Crystal & Space group & Theory & Result \\
\hline
GeHf$_2$O$_8$Si & #119 & DFT (r2SCAN) & directionally averaged linear coefficient of thermal expansion (CTE) at 300 K 2.824 ppm/K; heat-capacity-weighted average of the mode Grüneisen parameters at 300 K 0.758; isobaric heat capacity C$_p$ at T = 300 K 208.6 J/(mol K); entropy (298.15 K) 196.7 J/(mol K) \\
BaGa$_3$Ni & #107 & DFT (r2SCAN) & hull distance 119 meV atom⁻¹; cohesive energy 3.43 eV/atom; total DOS at the Fermi energy 0.55 per eV per atom; bare Sommerfeld coefficient 6.45 mJ/(mol K²); ρ$_{calc}$ 6.50 g/cm³ \\